Crystal; Symmetry; Functional; E_above_hull [meV atom⁻¹]; E_coh per atom [eV atom⁻¹]; Total DOS at the Fermi energy [per eV per atom]; γ_bare [mJ/(mol K²)]; D_calc [g/cm³]
ScZrCo4; F-43m; r²SCAN; 14; 5.02; 0.82; 11.58; 7.50